First-principles data

compound; symmetry; case; functional; remark; result
Ba6SbP3; P21/m; -; r2SCAN+rVV10; -; bulk elastic modulus 30 GPa
MgAg2SiTe3S; #1; -; DFT-HSE06; -; calculated smallest valence-to-conduction band gap at the same k-point 2.014 eV
ScPtZn3; Pm-3m; -; DFT-r2SCAN; -; "wavelength of the dip in R(λ) 420 nm; reflectance at the dip minimum 37 %"
Mg30AlVO32; P4/mmm; -; r2SCAN+U; -; "mean Bader atomic volume of magnesium 4.5 Å³; mean Bader atomic volume of aluminum 3.4 Å³; mean Bader atomic volume of vanadium 9.6 Å³; mean Bader atomic volume of oxygen 14.2 Å³"
Se0.55Ge0.24Te0.21 glass; -; -; r2SCAN+rVV10; "a learned potential made the glass; its conductivities tend to be high"; "Cahill minimum lattice thermal conductivity at 300 K 0.24 W m-1 K-1; high-T Cahill-Watson-Pohl minimum thermal conductivity 0.25 W m-1 K-1; longitudinal elastic wave speed 2.13 km s⁻¹; shear sound velocity 1.16 km s⁻¹"
ZrTiO4 (zirconium titanate); #13; oxygen vacancy (VO), Wyckoff site 4g, x = 0.24, y = 0.08, z = 0.59; r2SCAN with HSE06 band edges; further charges may be stable; "ZPL (h⁺ capture at q = +1) 3.68 eV; relaxation energy for hole capture in charge state +1 0.83 eV; mean energy of the phonons coupled to hole capture by a centre of charge +1 61 meV; lower limit on the Huang–Rhys factor for hole capture by a center of charge +1 13.5; crossing-point barrier for nonradiative multiphonon hole capture by the center in charge state +1 2.46 eV; luminescence peak if a centre of charge +1 captures a hole radiatively 2.85 eV"
Li2BaPaF8; #82; -; DFT-r2SCAN; -; "calculated minimum vertical gap between the valence and conduction bands 1.03 eV; calculated band-gap energy (incl. SOC) 0.89 eV"
Na2LiPuBr6; #146; -; r2SCAN+rVV10; -; "electron DOS mass m_de 16 m_0; CB effective density of states at 300 K 1.7e+21 cm⁻³; CB1–CB2 separation within the CBM spin channel 0.01 eV; energy separation to the opposite-spin conduction band minimum 1.67 eV; valence-band density-of-states effective mass 23 m_0; effective density of states at the valence band edge at 300 K 2.7e+21 cm⁻³"
AuOCl; R-3; -; DFT-r2SCAN; -; bulk elastic modulus 54 GPa
HfGeO4 (hafnium germanate); #119; -; DFT-PBEsol; -; ε(0) 12.5
Ac3NpO7; #63; -; r2SCAN+U; -; "mean Bader atomic volume of actinium 22.1 Å³; mean Bader atomic volume of neptunium 15.8 Å³; mean Bader atomic volume of oxygen 15.9 Å³"
TiPtCu2; #11; -; DFT-r2SCAN; -; "DOS at E_F with SOC 0.63 per eV per atom; cohesive energy including spin-orbit coupling 4.86 eV/atom"